DFT results

At the r2SCAN level, AlGeHo [Cmcm] shows a width of the hyperbolic range of photon energy of 0.00 eV, a chroma C* of 3, a lightness L* of 78, a redness a* of 3, a yellowness b* of 0.0 and a least plasma energy over polarisations of 3.45 eV.
According to r2SCAN, Al$_4$Fe$_5$Ga [P4/mmm] has a width of the hyperbolic range of photon energy of 0.00 eV, a chroma C* of 4, a lightness L* of 78, a redness a* of -1, a yellowness b* of 4 and a least plasma energy over polarisations of 1.75 eV.
According to r2SCAN, LaAu2Bi [P63/mmc] has a width of the hyperbolic range of photon energy of 0.00 eV, a chroma C* of 6, a lightness L* of 75, a redness a* of 6, a yellowness b* of -1 and a least plasma energy over polarisations of 3.14 eV.